Calculations on trigonal NbSe4W [P-3m1] with GFN1-xTB (tight binding) yield a volume of the unit cell (12 atoms) of 219.7 Å³ and a volume per atom of 18.31 Å³.
Calculations on orthorhombic Ca2LaMn2O7 [Cmcm] with r2SCAN+U yield a unit cell volume of 569.8 Å³ and a number of formula units Z of 4.
With SevenNet-l3i5+D3(BJ) (machine-learned potential), we obtain for orthorhombic CO4Si [C2221] a volume of the unit cell (Z = 4) of 249.0 Å³.
Calculations on tetragonal Al3Ni2Pt [P4/mmm] with GAM yield a unit-cell volume (6 atoms) of 77.70 Å³.
With DFT (PBE), we obtain for Ag2CO3 [C2/m] a unit cell volume (Z = 4) of 328.4 Å³.
With r2SCAN meta-GGA, we obtain for cubic CrF6Mo [Fm-3m] a unit cell volume of 489.3 Å³ and a number of formula units Z of 4.
With BLYP, we obtain for YRu2RhB2 [Cmmm] a cell volume of 165.8 Å³, a number of formula units Z of 2 and a volume per atom of 13.82 Å³.
With r2SCAN meta-GGA, we obtain for orthorhombic H2Pd2Pt [Immm] a volume of the conventional unit cell (Z = 2) of 105.9 Å³.
Calculations on BaZnOS [Cmcm] with HSEsol yield a cell volume V (Z = 4) of 301.9 Å³.
With r2SCAN meta-GGA, we obtain for tetragonal AgCu2PSe4 [I-42m] a unit cell volume of 347.8 Å³ and a number of atoms in the cell of 16.
Calculations on KTlInTaSe4 [I222] with r2SCAN+D3(BJ)-ATM yield a unit cell volume (Z = 2) of 489.5 Å³.
Calculations on cubic AlCoMnRu [F-43m] with r2SCAN meta-GGA yield a volume of the conventional unit cell (Z = 4) of 197.5 Å³.
Calculations on Pb3BeN2O [P4/mmm] with HSE06 hybrid DFT yield a unit cell volume of 118.6 Å³ and a number of atoms in the cell of 7.
With r2SCAN meta-GGA, we obtain for orthorhombic CsF4NaRb2 [Imm2] a unit cell volume of 345.5 Å³ and a number of formula units Z of 2.
With SevenNet-l3i5 (machine-learned potential), we obtain for HfCoNiSi2 [I-4m2] a unit cell volume of 135.0 Å³ and a number of atoms in the cell of 10.
With r2SCAN meta-GGA, we obtain for trigonal B2Ba4BrClO6 [P3m1] a volume of the unit cell of 287.4 Å³, a number of formula units Z of 1 and a volume per atom of 20.53 Å³.